Simulation summary

Within r²SCAN+U, ordered K0.5Na0.5MnF3 (Cm, monoclinic) is found to have a unit cell volume (20 atoms) of 275.8 Å³. Cs4MgBr6 (I4/mcm) was studied in r²SCAN, where its unit cell volume (Z = 8) equals 3936 Å³.